Calculated properties

ZrTiO4 [Pmmn] by rigid-ion Morse (force field) → volume of the unit cell 136.5 Å³, number of atoms in the cell 12, volume per atom 11.38 Å³
YCrMoN4 [P-1] by r2SCAN → volume of the conventional unit cell (14 atoms) 192.8 Å³
CoMg8 [P-62m] by r2SCAN → unit cell volume (9 atoms) 184.0 Å³, volume per atom 20.44 Å³
CdHg3S4 [R3m] by PBEsol → conventional cell volume (hexagonal axes) 608.3 Å³, number of formula units Z 3, volume per atom 25.35 Å³
Pt2GeSi [Pmc21] by PBEsol → conventional cell volume 124.7 Å³, number of formula units Z 2, volume per atom 15.58 Å³
HgZn3S4 [P-43m] by r2SCAN+rVV10 → unit cell volume (8 atoms) 166.1 Å³
Ba2Zn4Al2SiGe [Amm2] by PBEsol → volume of the unit cell 419.3 Å³, number of atoms in the cell 20, volume per atom 20.97 Å³
Y16Mo15O48Te [P-1] by HSE06 → unit cell volume 979.2 Å³, number of formula units Z 1
Al(NO3)2F [R-3] by r2SCAN+rVV10 → unit cell volume (hexagonal axes) 1044 Å³, number of atoms in the cell 90, volume per atom 11.60 Å³
Ba4Au [Pm-3m] by r2SCAN → cell volume V 283.3 Å³, number of formula units Z 1
La3In2 [Immm] by r2SCAN → unit-cell volume 323.3 Å³, number of atoms in the cell 10
Ce2LiCuO2S2 [P21/m] by PBEsol → cell volume (16 atoms) 250.1 Å³
Sc3Zr2N4 [R-3m] by HSE06 → volume of the unit cell (hexagonal axes, Z = 3) 352.0 Å³, volume per atom 13.04 Å³
Fe2VGe [Fm-3m] by r2SCAN → unit cell volume 190.1 Å³, number of atoms in the cell 16, volume per atom 11.88 Å³
Mg3Cd2HgS6 [P3m1] by r2SCAN+SOC → unit cell volume (12 atoms) 289.1 Å³, volume per atom 24.09 Å³
K3AuSe2 [R-3c] by PBEsol → unit cell volume (hexagonal axes, Z = 6) 1226 Å³